Computed values

formula, symmetry, case, theory, remark, net magnetization [μB per atom]
monoclinic Cu₃O₆S, P2₁, -, r2SCAN, -, 0.00
rhombohedral Ni₆EuS₈, R-3, -, r2SCAN, -, 0.33
tetragonal Cr₃Sr₂As₂O₂, I-4m2, -, mBEEF, -, 0.36
Fe3In, Pm-3n, on the lattice of Fe3Cd, LDA, -, 1.76
monoclinic Nb₃Pu₂LiN₆, C2/m, -, r2SCAN, -, 0.00
triclinic CuTlKBr₆, P1, -, r2SCAN+rVV10, -, 0.00
trigonal TiLiTe₂, P-3m1, -, r2SCAN, -, 0.25
rhombohedral InFeF₆, R-3, -, r2SCANh, not the ground state, 0.62
tetragonal In₃RuY₄, P4/mmm, -, r2SCAN, the magnetic order is undecided, 0.05
monoclinic MnBiSe₂I, C2/m, -, r2SCAN+rVV10, -, 0.00
hexagonal AlZr₃B₈, P6/mmm, -, r2SCAN, -, 0.00
monoclinic Sc₂Cu₂Ge₄O₁₃, P2₁/m, -, r2SCAN, -, 0.00
padmaite (PdBiSe), -, -, r2SCAN+rVV10, -, 0.00
tetragonal Al₂Fe₂YB, P4/mmm, -, r2SCAN, -, 0.00
trigonal AlFeCu₂O₄, P-3m1, -, PBEsol, -, 0.12
monoclinic WNiCu₂S₆, P2/c, -, r2SCAN+rVV10, -, 0.00
trigonal Ni₁₆O₁₇H₂, P-3m1, -, r2SCAN+U+rVV10, -, 0.06
LiInS2, Pnnm, -, r2SCAN+rVV10, -, 0.00
InMnGaF6, P312, +1.5% biaxial strain in the (0001) plane, PBEsol, -, 0.56
PtAlO4, I41md, -, r2SCAN, -, 0.17
trigonal NiSrLiF₆, P-31c, -, r2SCAN+U, -, 0.00
monoclinic In₂CuF₈, C2/m, -, r2SCAN, -, 0.00
monoclinic TaFeTe₄, C2/m, -, r2SCAN+rVV10, -, 0.00
rhombohedral AlZn₂Ag, R3m, -, r2SCAN, -, 0.00